Conduction electrons in AgInTeSe (I2_12_12_1) was studied in HSE06 with spin–orbit coupling, where its thermoelectric power at 600 K and a carrier density of 1e+18 cm⁻³ equals -285 μV/K and its thermoelectric power at 600 K and a carrier density of 1e+19 cm⁻³ equals -121 μV/K. Conduction electrons in potassium orthosilicate (P2_1/c) was studied in r2SCAN with spin–orbit coupling, where its thermoelectric power at 600 K and a carrier density of 1e+18 cm⁻³ equals -494 μV/K, its thermoelectric power at 600 K and a carrier density of 1e+19 cm⁻³ equals -298 μV/K and its thermoelectric power at 600 K and a carrier density of 1e+20 cm⁻³ equals -125 μV/K. Hole transport in Ca2LaAgSe4 (P2/m) was studied in HSE06 with spin–orbit coupling, where its thermoelectric power at 600 K and a carrier density of 1e+18 cm⁻³ equals 709 μV/K, its thermoelectric power at 600 K and a carrier density of 1e+19 cm⁻³ equals 511 μV/K, its thermoelectric power at 600 K and a carrier density of 1e+20 cm⁻³ equals 318 μV/K and its thermoelectric power at 600 K and a carrier density of 1e+21 cm⁻³ equals 149 μV/K. Hole transport in lithium tetrafluoroantimonate (P2_13) was studied in HSE06 with spin–orbit coupling (remark: The holes are so heavy that they may hop rather than move in bands, which the calculation assumes), where its thermoelectric power at 600 K and a carrier density of 1e+18 cm⁻³ equals 828 μV/K, its thermoelectric power at 600 K and a carrier density of 1e+19 cm⁻³ equals 629 μV/K, its thermoelectric power at 600 K and a carrier density of 1e+20 cm⁻³ equals 430 μV/K and its thermoelectric power at 600 K and a carrier density of 1e+21 cm⁻³ equals 228 μV/K. Hole transport in wurtzite aluminum nitride was studied in r2SCAN with spin–orbit coupling, where its thermoelectric power at 600 K and a carrier density of 1e+18 cm⁻³ equals 657 μV/K, its thermoelectric power at 600 K and a carrier density of 1e+19 cm⁻³ equals 459 μV/K, its thermoelectric power at 600 K and a carrier density of 1e+20 cm⁻³ equals 268 μV/K and its thermoelectric power at 600 K and a carrier density of 1e+21 cm⁻³ equals 128 μV/K. Hole transport in Sc2GeS4 (Pnma) was studied in HSE06 with spin–orbit coupling, where its thermoelectric power at 600 K and a carrier density of 1e+18 cm⁻³ equals 534 μV/K, its thermoelectric power at 600 K and a carrier density of 1e+19 cm⁻³ equals 339 μV/K, its thermoelectric power at 600 K and a carrier density of 1e+20 cm⁻³ equals 164 μV/K and its thermoelectric power at 600 K and a carrier density of 1e+21 cm⁻³ equals 62 μV/K. Within HSE06 with spin–orbit coupling, conduction electrons in NaY(PO4)F (C2/m) is found to have a thermoelectric power at 600 K and a carrier density of 1e+18 cm⁻³ of -500 μV/K, a thermoelectric power at 600 K and a carrier density of 1e+19 cm⁻³ of -304 μV/K and a thermoelectric power at 600 K and a carrier density of 1e+20 cm⁻³ of -133 μV/K. Electrons in C2H3KN8O2 (P-1) was studied in r2SCAN with spin–orbit coupling, where its thermoelectric power at 600 K and a carrier density of 1e+18 cm⁻³ equals -709 μV/K, its thermoelectric power at 600 K and a carrier density of 1e+19 cm⁻³ equals -510 μV/K, its thermoelectric power at 600 K and a carrier density of 1e+20 cm⁻³ equals -312 μV/K and its thermoelectric power at 600 K and a carrier density of 1e+21 cm⁻³ equals -116 μV/K. Electrons in antifluorite K2PtCl6 (Fm-3m) was studied in HSE06 with spin–orbit coupling, where its thermoelectric power at 600 K and a carrier density of 1e+18 cm⁻³ equals -619 μV/K, its thermoelectric power at 600 K and a carrier density of 1e+19 cm⁻³ equals -422 μV/K, its thermoelectric power at 600 K and a carrier density of 1e+20 cm⁻³ equals -230 μV/K and its thermoelectric power at 600 K and a carrier density of 1e+21 cm⁻³ equals -76 μV/K. Conduction electrons in Na2ZnGe (Cmcm) was studied in HSE06 with spin–orbit coupling, where its thermoelectric power at 600 K and a carrier density of 1e+18 cm⁻³ equals -37 μV/K, its thermoelectric power at 600 K and a carrier density of 1e+19 cm⁻³ equals -48 μV/K, its thermoelectric power at 600 K and a carrier density of 1e+20 cm⁻³ equals -114 μV/K and its thermoelectric power at 600 K and a carrier density of 1e+21 cm⁻³ equals -62 μV/K. Conduction electrons in monoclinic indium monoselenide (C2/m) was studied in HSE06 with spin–orbit coupling, where its thermoelectric power at 600 K and a carrier density of 1e+18 cm⁻³ equals -530 μV/K, its thermoelectric power at 600 K and a carrier density of 1e+19 cm⁻³ equals -336 μV/K, its thermoelectric power at 600 K and a carrier density of 1e+20 cm⁻³ equals -170 μV/K and its thermoelectric power at 600 K and a carrier density of 1e+21 cm⁻³ equals -87 μV/K. Conduction electrons in magnesium fluorosilicate (R-3) was studied in HSE06 with spin–orbit coupling, where its thermoelectric power at 600 K and a carrier density of 1e+18 cm⁻³ equals -508 μV/K, its thermoelectric power at 600 K and a carrier density of 1e+19 cm⁻³ equals -312 μV/K and its thermoelectric power at 600 K and a carrier density of 1e+20 cm⁻³ equals -134 μV/K.